First-principles data

CoFe in R-3m / PET-OMat-S (machine-learned potential) / unit cell volume (hexagonal axes, Z = 3): 67.94 Å³
Cd5SSeTe3 in Cm, no. 8 / PET-OMat-S (machine-learned potential) / unit-cell volume: 654.7 Å³ / number of formula units Z: 2 / volume per atom: 32.74 Å³
Al2SeS in P-6m2 / PET-OMat-S+D3(BJ) (machine-learned potential) / unit cell volume: 182.9 Å³ / number of formula units Z: 2
InAuPdTi in F-43m, no. 216 / HSE06 / volume of the unit cell (Z = 4): 274.2 Å³ / volume per atom: 17.14 Å³
AlGaCu2S4 in I-42m, no. 121 / r2SCAN / cell volume: 294.7 Å³ / number of formula units Z: 2 / volume per atom: 18.42 Å³
Ag2HgGeSe4 in I-42m / PBEsol / volume of the conventional unit cell: 344.9 Å³ / number of formula units Z: 2 / volume per atom: 21.56 Å³
CsCl-type AuLu / PET-OMat-S (machine-learned potential) / conventional cell volume (Z = 1): 43.83 Å³
IrCo2NiSi8 in C2/m / PBEsol / unit cell volume: 317.7 Å³ / number of formula units Z: 2 / volume per atom: 13.24 Å³
SnSi3O8 in P3, no. 143 / SevenNet-l3i5 (machine-learned potential) / unit cell volume: 215.5 Å³ / number of formula units Z: 1 / volume per atom: 17.96 Å³
ordered ZrSi0.25Ge1.75 in Cm, no. 8 / r2SCAN / volume of the conventional unit cell (24 atoms): 433.4 Å³
Pb3Li13 in R-3m, no. 166 / r2SCAN / volume of the conventional unit cell (hexagonal axes, 48 atoms): 896.6 Å³
Ni4B6O15 in R3, no. 146 / PBE+U / volume of the conventional unit cell (hexagonal axes, Z = 3): 834.0 Å³ / volume per atom: 11.12 Å³
half-Heusler BiIrHf / r2SCAN / cell volume V: 263.7 Å³ / number of atoms in the cell: 12 / volume per atom: 21.98 Å³
BiTeF in P63mc / LDA / volume of the unit cell (6 atoms): 155.6 Å³
Cd2CuV in P4/mmm, no. 123 / r2SCAN (remark: not the ground state; doubtful) / unit cell volume: 69.17 Å³ / number of atoms in the cell: 4
Ca3Fe2O5Cl2 in Imm2 / r2SCAN+U / unit cell volume: 348.0 Å³ / number of formula units Z: 2